Computed values

We ran a learned potential, harmonic, on a structure that the potential relaxed and DFT didn't on Li₅Hg₃ in P6₃/mcm and found that its frequency of the softest zone-centre optic mode with a machine-learning interatomic potential (negative when imaginary) is 33 cm⁻¹, its ω_max(Γ) (MLIP, no LO-TO splitting) is 450 cm⁻¹, its MLIP-predicted frequency of the softest cell-doubling mode (negative for an unstable mode) is 22 cm⁻¹, its frequency of the most unstable phonon mode with a machine-learned interatomic potential (negative, or 0 if all modes are stable) is 0 cm⁻¹, its highest phonon wavenumber calculated with a machine-learning force field is 450 cm⁻¹ and its first moment of the normalised phonon DOS from a machine-learned potential is 192 cm⁻¹.
When HfBi₂ in I4/mcm is calculated with DFT (PBEsol), the electron-phonon-coupling-weighted log-average phonon energy is 9.2 meV and the electron–phonon coupling constant times mean square phonon energy is 29 meV².
Experimentally, TiGa3 (I4/mmm) has a = 3.79 Å (TiAl3 type (DO22)). When D022-TiGa3 in I4/mmm is calculated with DFT (PBEsol), the density is 7.014 g cm⁻³, the mean NN distance is 2.648 angstrom, the cell length a is 3.745 angstrom, the c lattice constant is 8.677 angstrom and the ⟨d⟩ from the Ti site to its 12 NNs is 2.793 angstrom.
When CrSiO2F2 in Cmcm is calculated with a learned potential, which relaxed it where DFT didn't, the volume of the structure optimised with an ML potential alone is 12.69 A^3/atom, the MLIP formation energy of the MLIP-relaxed structure is -2.871 eV atom⁻¹ and the energy above hull after MLIP-only relaxation is 56 meV atom⁻¹.
In experiments on GeTe (R3m), the hole mass is 0.3 m_e (2e+20 carriers per cm³, density-of-states). We ran GLLB-SC on rhombohedral germanium monotelluride ((0001) biaxial strain, ε∥ = +2%, ε⊥ = 0) and found that its hole eff. mass (directional harmonic avg.) is 0.290 m₀.
When La₂ZnCoO₆ in R3̄ is calculated with derived from r2SCAN+U and from harmonic phonons (PBEsol), the volumetric heat capacity at 298 K (PBEsol, harmonic approximation) is 2.92 MJ/(m³·K).
When LiI₃ in R32 is calculated with r2SCAN+D4, the electron DOS mass is 2.06 m₀, the smallest splitting between the lowest and next conduction bands near the conduction band minimum is 0.03 eV, the lightest principal electron mass is 0.17 m₀, the largest principal value of the conduction-band effective mass tensor is 0.56 m₀, the energy separation to the next conduction band at the CBM is 0.08 eV and the hole density-of-states effective mass is 3.67 m₀.
We ran PBE+U, of the electrons alone, at long wavelengths on CsNiO2 in C2/m and found that its refr. index is 1.927 and its n_max − n_min is 0.791.
We ran r2SCAN+U on CoTcF₆ in R3̄ and found that its computed direct band gap is 3.48 eV.
When beta-cuprous mercuric iodide is calculated with DD-r2SCANH with spin-orbit coupling, the Eg^dir − Eg (DD-r2SCANH) is 0.00 eV.
When BaSr3N2Cl2 in R3m is calculated with r2SCAN, of the electrons alone, the n_max − n_min is 0.120 and the refr. index is 2.120.
When NaLiSc2O4 in R-3m is calculated with DFT (r2SCAN), the volume per atom is 11 A^3/atom.